DFT results

Crystal & Symmetry & Functional & Result \\
\hline
IrRh₂Zn₉ & P-1, triclinic & DFT-r2SCAN & unit cell volume 164.6 Å³; number of atoms in the cell 12; volume per atom 13.72 Å³ \\
murashkoite (FeP) & - & DFT-r2SCAN & volume of the conventional unit cell 90.72 Å³; number of atoms in the cell 8; volume per atom 11.34 Å³ \\
Ba₂Cu₂I & P-6m2, hexagonal & DFT-r2SCAN & unit cell volume (Z = 1) 163.9 Å³ \\
As₂Mg₂Sr & P-3m1, trigonal & MACE-MPA-0 (machine-learned potential) & conventional cell volume 127.1 Å³; number of formula units Z 1 \\